Simulation summary

formula & symmetry & lab value & theory & logarithmic volume derivative of the magnetic moment & bulk modulus B [GPa] \\
\hline
AlTi & Pmma, #51 & AlTi (γ, P4/mmm): bulk modulus = 111 GPa & r²SCAN & 1.64 & 115 \\
AlNi$_{3}$Nb$_{2}$ & P6$_{3}$/mmc, #194 & - & r²SCAN & 2.45 & 197 \\
CoMnCaGe$_{2}$ & I-4m2, #119 & - & r²SCAN & 1.47 & 74.2 \\
Fe$_{2}$W Laves phase & - & - & r²SCAN & 1.00 & 226 \\
Sc4MnAl3 & Pmmm & - & r²SCAN & 0.52 & 76.6 \\
Ce2InGe2 & P4/mbm & - & r²SCAN & 0.69 & 58.6 \\
Cr$_{2}$PdSe$_{4}$ & Fd-3m, #227 & - & r²SCAN & 0.67 & 81.4 \\
GdAg2 & I4/mmm & - & r²SCAN & 0.04 & 77.9 \\
Pt$_{3}$Rh$_{3}$V$_{2}$ & Pm, #6 & - & r²SCAN & 12.7 & 259 \\
CoNb2S6 & P-1 & - & r2SCAN+rVV10 & -0.15 & 32.2 \\
Co$_{3}$Fe & I4/mmm, #139 & - & r²SCAN & 0.50 & 200 \\
AlCr$_{6}$P & Pm-3, #200 & - & r²SCAN & 6.85 & 97.3 \\
Sn$_{2}$GaMnS$_{5}$ & Cmc2$_{1}$, #36 & - & r2SCAN+rVV10 & -0.16 & 20.2 \\
YRu2GaC & Cmcm & - & r²SCAN & 2.58 & 167 \\
HfNi7 & Fm-3m & - & r²SCAN & 0.99 & 198 \\
In$_{2}$Ca$_{8}$Ge & C2/m, #12 & - & r²SCAN & 0.85 & 27.3 \\
Fe$_{8}$Nb$_{3}$Ti & R3m, #160 & - & r²SCAN & 1.27 & 167 \\
Sr2La2MgRu3O12 & P1 & - & r²SCAN & 0.07 & 168 \\
Al$_{2}$EuGe & Pnma, #62 & - & r²SCAN & 0.02 & 59.6 \\
TaGa$_{2}$Sr$_{3}$O$_{9}$ & P-3m1, #164 & - & r²SCAN & 0.15 & 172 \\
perovskite CuRbF$_{3}$ & I4/mcm, #140 & - & r²SCAN & 0.03 & 46.6 \\
RuFe$_{2}$Ba$_{3}$O$_{9}$ & P6$_{3}$mc, #186 & - & r2SCAN+U & 0.02 & 126 \\